First-principles data

r²SCAN with HSE06 band edges predicts that an Er substitutional on Sr (ErSr) in paracelsian-type SrGa₂Si₂O₈ (remark: 4f levels left out) has a transition level above valence band (+1/0) of 5.03 eV and a transition level below conduction band (+1/0) of 0.93 eV. DD-RSH-CAM gives a vacancy on the Se sublattice (VSe) in orthorhombic Ag₃NbSe₂S₂ (space group Cmm2, No. 35) a transition level above valence band (+1/0) of 0.05 eV, a transition level below conduction band (+1/0) of 2.93 eV, a transition level above valence band (0/-1) of 2.73 eV and a transition level below conduction band (0/-1) of 0.25 eV.